Simulation summary

Formula	Space group	Case	Functional	Remark	Result
D03 AlCu3	-	+2% biaxial strain parallel to (111)	HSE06 hybrid DFT	-	lowest zone-center optical phonon frequency (negative if imaginary) 136.1 cm-1
TiNH	F-43m	+1.5% shear strain between [001] and [110]	HSE03	-	lowest zone-center optical phonon frequency (negative if imaginary) 176.4 cm-1
VCa5O6	C2/m, No. 12	ε_[010] = +1%, uniaxial	MACE-MPA-0 (machine-learned potential)	not the ground state	lowest zone-center optical phonon frequency (negative if imaginary) 176.4 cm-1
AuPd4Sc	F-43m, No. 216	-	SevenNet-0 (machine-learned potential)	-	lowest zone-center optical phonon frequency (negative if imaginary) -62.16 cm-1
Zn3AsI3	Pm, No. 6	-	r2SCAN meta-GGA	-	lowest zone-center optical phonon frequency (negative if imaginary) 36.64 cm-1; relative permittivity εr (electronic contribution, averaged over directions) 5.555; n∞ (orientational average) 2.357
zinc molybdate	C2/c, No. 15	-	PET-OMat-S (machine-learned potential)	-	lowest zone-center optical phonon frequency (negative if imaginary) -42.52 cm-1
Hg2Zn3SSe4	R3m	-	PET-OMat-S (machine-learned potential)	-	lowest zone-center optical phonon frequency (negative if imaginary) 21.90 cm-1; directionally averaged lattice thermal conductivity κL at 300 K 1.799 W/m·K; basal-plane (⊥ c) lattice thermal conductivity at T = 300 K 2.159 W/m·K; c-axis κ_lat at 300 K 1.078 W/m·K; average κL at 300 K (isotopically pure) 1.827 W/m·K
SnInNaF6	P312, No. 149	-	HSE06 hybrid DFT	-	lowest zone-center optical phonon frequency (negative if imaginary) 48.18 cm-1
NiCoLaAs2	I-4m2, No. 119	ε_[001] = -1%, uniaxial	GGA-PBEsol	-	lowest zone-center optical phonon frequency (negative if imaginary) 23.54 cm-1
LaCO3F	P-62m, No. 189	-	r2SCAN meta-GGA	-	lowest zone-center optical phonon frequency (negative if imaginary) 53.82 cm-1; relative permittivity εr (electronic contribution, averaged over directions) 3.105; n∞ (orientational average) 1.762; extraordinary minus ordinary refractive index 0.123
SnGe3Si2N8	R3m	-	GGA-PBEsol	-	lowest zone-center optical phonon frequency (negative if imaginary) 141.9 cm-1; relative permittivity εr (electronic contribution, averaged over directions) 6.661; directionally averaged lattice thermal conductivity κL at 300 K 21.75 W/m·K; basal-plane (⊥ c) lattice thermal conductivity at T = 300 K 21.57 W/m·K; c-axis κ_lat at 300 K 22.11 W/m·K; average κL at 300 K (isotopically pure) 22.63 W/m·K
InGaS2	P21/m	+2.4% biaxial strain in the (010) plane, other dimensions held	DFT-LDA	-	lowest zone-center optical phonon frequency (negative if imaginary) 36.39 cm-1
InSiS3	P-31m, No. 162	+1% biaxial strain parallel to (0001)	r²SCAN+D3(BJ)	-	lowest zone-center optical phonon frequency (negative if imaginary) 57.35 cm-1
MoZnN2	P63mc, No. 186	-	r2SCAN meta-GGA	-	lowest zone-center optical phonon frequency (negative if imaginary) 56.62 cm-1
Ir4NiPd3Si4	I-42m	-	PET-OMat-S (machine-learned potential)	-	lowest zone-center optical phonon frequency (negative if imaginary) -57.39 cm-1
ZrIn2F6	P-3m1, No. 164	-2.4% biaxial strain parallel to (0001)	optB88-vdW	-	lowest zone-center optical phonon frequency (negative if imaginary) 49.29 cm-1